Computed values

According to r2SCAN meta-GGA, AgNa5F6 (#12) has an electric field gradient (EFG) V_zz at silver nuclei of 0.98 ×10²¹ V/m² and a quadrupole asymmetry parameter for silver of 0.48.
At the r2SCAN meta-GGA level, Zn2TiF8 (C2/m) (at 300 K) shows a phonon thermal conductivity along the a axis of 2.6 W m⁻¹ K⁻¹, a lattice thermal conductivity along the b axis of 3.8 W m⁻¹ K⁻¹ and a LTC along the c-axis of 2.8 W m⁻¹ K⁻¹.
According to r²SCAN+DMFT at 600 K with a fixed double counting, FeSiB (#12) (double counting: fixed, kelvin: 600) has a magnetic-ion contribution to the states at the poorer edge of the DMFT gap (0 if there is no gap or a wide band sets it) of 0.00 %.
According to r2SCAN meta-GGA, the (010) surface of Y7Ru2Te2 (Imm2) (ending in half a plane of YTe2 over Y) has a perpendicular relaxation of the outermost yttrium atoms away from the slab's central plane of -0.42 Å and a perpendicular relaxation of the outermost tellurium atoms away from the slab's central plane of 0.00 Å.
According to r²SCAN+rVV10, Rb2YBiSe4 (P2/m) (at 300 K) has a lattice contribution to the thermal conductivity of 1.9 W m⁻¹ K⁻¹, an isotopically pure lattice thermal conductivity of 2.0 W m⁻¹ K⁻¹, a κ_L at 100 nm grain size of 1.5 W m⁻¹ K⁻¹, a lattice component of thermal diffusivity of 1.5 mm²/s, a constant-volume heat capacity of 1.31 MJ/(m³ K) and a heat-capacity-weighted mean anharmonic linewidth relative to frequency (%) of 2.4.
At the r2SCAN meta-GGA level, Ni4Y3P4 (#71) shows an orbital-resolved DOS at E_F for Y 4d (eV⁻¹ per Y atom) of 0.49, an orbital-resolved DOS at E_F for Ni 3d (eV⁻¹ per Ni atom) of 0.45 and an orbital-resolved DOS at E_F for P 3p (eV⁻¹ per P atom) of 0.16.
At the r²SCAN+rVV10 level, W2Ta2O11 (#166) shows an effective mass of holes in the a–b plane of 2.7 mₑ and a hole effective mass along the c axis of 13 mₑ.
According to HSE06 hybrid DFT, CsK2Fe3P4O14Cl (#2) has a calculated minimum direct band gap of 3.96 eV.
At the r²SCAN+U level, Co3Cd2O8 (#2) shows an E_form of -1.1 eV/atom.
At the r2SCAN meta-GGA level, InPd2Ba2 (#43) shows an electric field gradient (EFG) V_zz at barium nuclei of -10.6 ×10²¹ V/m², a quadrupole asymmetry parameter for barium of 0.64, a modulus of the barium nuclear quadrupole coupling e²Qq/h of 60.4 MHz, a position of the highest-frequency peak in the barium NQR spectrum of 32.2 MHz, an electric field gradient (EFG) V_zz at palladium nuclei of -9.43 ×10²¹ V/m² and a quadrupole asymmetry parameter for palladium of 0.79.
According to r²SCAN+rVV10, MgAsS3 (#12) (600 K) has a phonon thermal conductivity along the a axis of 4.5 W m⁻¹ K⁻¹, a lattice thermal conductivity along the b axis of 4.2 W m⁻¹ K⁻¹ and a LTC along the c-axis of 1.4 W m⁻¹ K⁻¹.
At the HSE06 hybrid DFT level, SrMgO4 (C2) shows an average bond length from Sr to its 8 closest atoms of 2.518 Å.
According to r2SCAN meta-GGA, Pt5Fe (#65) has a total DOS at the Fermi energy calculated with SOC of 0.80 per eV per atom and a cohesive energy E_c including the spin-orbit interaction of 5.26 eV/atom.
According to r2SCAN meta-GGA, MoW2 (#139) has a density of states at the Fermi energy of 0.43 per eV per atom.
According to r²SCAN+SOC, GaGe5 (#187) has an average volume per atom of 19 Å3/atom.
At the r²SCAN+rVV10 level, C12H22Br2MgN10O6 (#2) shows an electron effective mass along the b axis of 4.4 mₑ and an effective electron mass at 11° to the ab-plane normal of 44 mₑ.